According to HSE06, Ca on Hf's site next to Mg on Hf's site in monoclinic HfO2 (P21/c) (remark: the host may rearrange around Ca_Hf–Mg_Hf(0); the host may rearrange around Ca_Hf(0); the host may rearrange around Mg_Hf(+2)) has a binding energy (positive if they attract) (Fermi level at the host's own trapped hole's level) of 0.52 eV.
At the HSE06 level, hydrogen in an interstitial position adjacent to substitutional aluminum on the zinc site in InGaZnO4 (P2/m) (ordered alloy) shows a binding energy (positive if they attract) (Fermi level at the valence band's top) of -0.48 eV, a binding energy (positive if they attract) (Fermi level at mid-gap) of -0.48 eV, a binding energy (positive if they attract) (Fermi level at the conduction band's bottom) of -0.48 eV and a binding energy (positive if they attract) (between neutral defects) of -0.48 eV.